Computed values

[DFT-r2SCAN] manganese iron iridium silicide MnFe4IrSi2 in P-4m2: reflectance (450 nm) = 55 %, reflectance (550 nm) = 55 %, reflectance (633 nm) = 53 %, reflectance (650 nm) = 54 %
[DFT-r2SCAN] BaPtF in R-3m, at 300 K: cubic forces at classical thermal displacements percent of harmonic = 19, four phonon percent of heat carrying phonons scattering = 7, tunnelling percent of conductivity = 1
[rMS-RPBEl] copper germanide Cu4Ge in P4/nbm: density of states within about 0.4 eV of the Fermi level = 0.268 states/eV per atom
[DFT-r2SCAN] KGaH4 in Pnma: shear modulus = 7.3 GPa, Young's modulus = 18.5 GPa, Poisson ratio = 0.27, density = 2.11 g/cm³, hydrostatic bulk modulus = 13.2 GPa, universal anisotropy index = 0.70
[DFT-HSE06] thallium lead osmium oxide TlPb2OsO6 in P21/c: calculated band gap = 0.00 eV
[HSE06+SOC] strontium tungsten nitride Sr2WN3 in P-1: undoped carriers of each sign (900 K) = 1.1e+16 per cm³
[r2SCAN+U] NaTi2(P2O7)2 in P1: nearest neighbours (P–O) = 1.51 Å, nearest neighbours (Ti–O) = 1.92 Å, nearest neighbours (Na–O) = 2.33 Å
[DFT-HSE06] Cu3O2F2 in P21/c: calculated least direct gap = 3.70 eV
[DFT-r2SCAN] Ag2O3 in Fdd2, self-trapped electron (remark: no self-trapped carrier was found): trapping energy = 0.00 eV
[DFT-r2SCAN] Ba-Pd-Zn compound BaPd2Zn3 in Cmcm: elastic constant (C11) = 99.3 GPa, elastic constant (C12) = 60.0 GPa, elastic constant (C13) = 43.1 GPa, elastic constant (C22) = 114 GPa, elastic constant (C23) = 65.3 GPa, elastic constant (C33) = 141 GPa
[DFT-HSE06] TiGeO4 in Cmmm, Ge_{i}: transition level above valence band (+4/+3) = 2.59 eV, transition level below conduction band (+4/+3) = 0.30 eV
[DFT-r2SCAN] strontium lutetium oxide Sr3Lu4O9 in R3: gap slope with pressure = 17.9 meV/GPa, calculated gap slope with log volume = -2.28 eV, calculated least direct gap slope with log volume = -2.28 eV, hydrostatic bulk modulus = 127 GPa
[DFT-r2SCAN] lithium yttrium actinium sulfide Li3Y2AcS6 in C2/m: hole mass (at 2° from the normal to the ab plane) = 0.48 m_e, hole mass (along b) = 2.3 m_e, hole mass (at 2° from a) = 2.9 m_e
[DFT-r2SCAN] gadolinium zirconium oxide Gd4Zr3O12 in P1: switching barrier upper bound = 85.5 meV/atom, polar well depth upper bound = 85.5 meV/atom, ideal switching field upper bound = 41.8 MV/cm, non-polar reference's energy above the crystal = 85.5 meV/atom
[DFT-r2SCAN] Hf-Cu-Zn compound Hf2CuZn3 in Fmmm: states at the Fermi level per eV per atom of its element (Hf 5d) = 1.39, states at the Fermi level per eV per atom of its element (Cu 3d) = 0.19, states at the Fermi level per eV per atom of its element (Zn 3d) = 0.023
[DFT-r2SCAN] Y-Ir-Pd-Al compound Y2IrPdAl4 in Amm2: elastic constant (C11) = 148 GPa, elastic constant (C12) = 93.1 GPa, elastic constant (C13) = 53.2 GPa, elastic constant (C22) = 185 GPa, elastic constant (C23) = 74.9 GPa, elastic constant (C33) = 129 GPa
[r2SCAN+rVV10] Ba3Si2N2 in P21/m: reflectance (450 nm) = 31 %, reflectance (550 nm) = 30 %, reflectance (633 nm) = 30 %, reflectance (650 nm) = 31 %
[DFT-r2SCAN] Ba-Ca-Pd-Sn compound BaCaPd4Sn2 in P-6m2: interband ε2 (0.5 eV) = 43, interband ε2 (0.75 eV) = 18, interband ε2 (1 eV) = 16, interband ε2 (1.25 eV) = 10, interband ε2 (1.5 eV) = 6.4, interband ε2 (2 eV) = 6.0
[DFT-r2SCAN] Ti-Cr-Ni compound Ti2CrNi9 in P4/mmm: magnetic moment = 0.21 μB per atom
[DFT-PBEsol] Pb4Zn4Se2Te3S3 in Pm (remark: doubtful: the gap is so narrow that the bands may be inverted): hole mass (harmonic mean over directions) = 0.482 m_e
[DFT-r2SCAN] yttrium cobalt gallium germanide YCoGa3Ge in I4mm: absorption of a small sphere in water (400 to 700 nm) = 11 μm²/μm³, absorption of a small sphere in water (700 to 1350 nm) = 4.7 μm²/μm³
[r2SCAN with HSE06 band edges] BaSr2MgSi2O8 in P-3m1, Sr vacancy (remark: further charges may be stable): emission width at 300 K (electron capture at charge -1) = 0.84 eV
[HISS] LiSi2Sb3 in Imm2: bulk modulus = 46 GPa
[DFT-r2SCAN] chromium manganese gold nitride Cr2MnAuN in Pmm2: shear modulus = 86.8 GPa, Young's modulus = 217 GPa, Poisson ratio = 0.25, density = 9.45 g/cm³, hydrostatic bulk modulus = 143 GPa, universal anisotropy index = 0.07